At the r2SCAN level, CaAu4As2 (No. 166) shows a volume of the unit cell (hexagonal axes, Z = 3) of 420.4 Å³ and a volume per atom of 20.02 Å³.
According to PET-OMat-S (machine-learned potential), HfZr2MoN4 (C2/m) has a unit cell volume of 184.6 Å³ and a number of formula units Z of 2.
At the r2SCAN level, LiSc2Rh5B2 (P4/mmm) shows a unit cell volume (Z = 1) of 135.7 Å³.
According to r2SCAN, Mo2SbS2 (No. 11) has a volume of the conventional unit cell of 192.0 Å³ and a number of formula units Z of 2.
At the PET-OMat-S (machine-learned potential) level, Sc3Ti5P8 (R-3m) shows a volume of the conventional unit cell (hexagonal axes) of 796.7 Å³ and a number of formula units Z of 3.
At the SevenNet-l3i5 (machine-learned potential) level, MgZnO2 (No. 166) shows a cell volume (hexagonal axes) of 119.0 Å³, a number of formula units Z of 3 and a volume per atom of 9.920 Å³.
According to LDA, cubic CsPbCl3 (No. 221) has a volume of the conventional unit cell of 168.4 Å³ and a number of atoms in the cell of 5.
At the r2SCAN+rVV10 level, GeTaS4 (No. 156) shows a unit cell volume of 118.4 Å³ and a number of atoms in the cell of 6.
At the r2SCAN level, TaOF3 (No. 82) shows a unit cell volume (Z = 8) of 544.8 Å³.
According to PBEsol, Hg2Cu3S5 (No. 160) has a volume of the conventional unit cell (hexagonal axes) of 589.3 Å³, a number of formula units Z of 3 and a volume per atom of 19.64 Å³.
At the rev-vdW-DF2 level, HfMoPb2S4 (No. 187) shows a volume of the conventional unit cell (8 atoms) of 180.2 Å³ and a volume per atom of 22.52 Å³.
At the r2SCAN level, PbCdOCl2 (P21/c) shows a volume of the conventional unit cell (20 atoms) of 459.4 Å³.
At the r2SCAN level, ZnIn2SnP4 (I-42m) shows a volume of the unit cell of 386.7 Å³ and a number of formula units Z of 2.
According to HSE06, Hg2Ga4GeSiP8 (No. 3) has a cell volume of 337.0 Å³ and a number of atoms in the cell of 16.
According to rVV10, C2H2Cl4 (No. 14) has a unit cell volume of 1110 Å³ and a number of formula units Z of 8.
According to HSE06, BiGaAlAs3 (No. 20) has a volume of the unit cell of 645.9 Å³ and a number of formula units Z of 4.
According to r2SCAN+rVV10, YCI (No. 12) has a volume of the unit cell (Z = 4) of 295.0 Å³ and a volume per atom of 24.58 Å³.
According to PBE, RbAlTe2 (I4/mcm) has a unit cell volume of 573.8 Å³ and a number of formula units Z of 4.
At the r2SCAN+D3(BJ) level, Hf2SnS6 (C2/m) shows a volume of the unit cell of 407.0 Å³ and a number of atoms in the cell of 18.
At the r2SCAN+rVV10 level, C22H20CuN4O6 (No. 2) shows a cell volume V of 495.0 Å³ and a number of atoms in the cell of 53.
According to SevenNet-0 (machine-learned potential), HfRhGe (No. 189) has a conventional cell volume (9 atoms) of 150.0 Å³.
According to BEEF-vdW, ZrMoGe2Sb2 (No. 99) has a unit cell volume (Z = 1) of 119.6 Å³.
According to r2SCAN, LiAgIn2Se3S (No. 1) has a volume of the unit cell of 210.2 Å³ and a number of formula units Z of 1.
At the PBE level, MoRu (P-6m2) shows a unit cell volume of 29.84 Å³ and a number of atoms in the cell of 2.
At the r2SCAN level, YRh5 (No. 191) shows a unit cell volume (Z = 1) of 99.78 Å³.
At the HISS+SOC level, Nb5Tl (No. 65) shows a cell volume (12 atoms) of 220.1 Å³.
At the r2SCAN level, YCo3Ga2 (No. 191) shows a unit cell volume (18 atoms) of 266.6 Å³.
At the MACE-MPA-0 (machine-learned potential) level, ZrSiO4 (No. 186) shows a volume of the conventional unit cell of 290.0 Å³ and a number of atoms in the cell of 12.
According to HSE06, K2HgSiTe4 (No. 121) has a conventional cell volume of 545.9 Å³ and a number of formula units Z of 2.
According to PBEsol, TiPtSi (No. 186) has a cell volume V (Z = 2) of 90.08 Å³.
At the PBEsol level, zinc-blende BeS (F-43m) shows a unit cell volume (Z = 4) of 113.5 Å³.
According to r2SCAN, AlBSb2 (R3m) has a conventional cell volume (hexagonal axes, Z = 3) of 285.9 Å³.